Simulation summary

[HSE06 with spin–orbit coupling] interface of SiSn (Sn content 12.5%) with SiGe (Ge content 43.75%) on Ge(001): calculated second layer's gap = 0.640 eV
[HSE06 with spin–orbit coupling] interface of InAlN (In content 18.75%) with AlGaN (Al content 25%) on GaN(101̄0): calculated second layer's gap = 3.620 eV
[HSE06 with spin–orbit coupling] interface of SiSn (Sn content 12.5%) with SiGe (Ge content 81.25%) on Ge(001): calculated second layer's gap = 0.824 eV